DFT results

[HSE06] CsRbCl6 [P2/m]: calculated band gap = 3.7 eV
[r2SCAN with spin–orbit coupling] LaAs2 [#14] (remark: The undoped crystal's own electrons and holes change the coefficient by 10 μV/K or more up to 10¹⁸ per cm³ at 300 K, up to 10¹⁹ at 600 K and up to 10²⁰ at 900 K, and the second set's often at heavier doping and lower temperature too. Those values, of which some even have their sign reversed, hang on the gap, and on giving electrons and holes the same relaxation time. r2SCAN usually makes a gap too narrow. HSE06 gives these bands a gap of 0.37 eV): undoped Seebeck coefficient with scattering by density of states (300 K) = -21 μV/K, undoped Seebeck coefficient with scattering by density of states (600 K) = -54 μV/K, undoped Seebeck coefficient with scattering by density of states (900 K) = -68 μV/K
[r2SCAN+rVV10] Cd4BeTe5(121) [#82]: surface energy = 0.5 J/m²
[r2SCAN+rVV10] RbAuI2Br [#12]: mean Bader basin volume (Rb) = 31.5 Å³, mean Bader basin volume (Au) = 22.8 Å³, mean Bader basin volume (I) = 46.1 Å³, mean Bader basin volume (Br) = 38.0 Å³
[r²SCAN] NbNiPt14 [#123]: mean Bader charge (Nb) = 1.76 e, mean Bader charge (Ni) = 0.59 e, mean Bader charge (Pt) = -0.17 e
[r²SCAN] NiRh2Ir8 [#12]: volume = 14 Å³ per atom
[PBEsol+DMFT] ZrV2WN2 [#99]: largest lasting moment of a d shell in the paramagnet = 0.348 μB, largest instantaneous moment of a d shell = 1.890 μB, mass enhancement of the quasiparticles = 1.248
[HSE06] In3AlSb4 [P3m1]: calculated band gap = 0.7 eV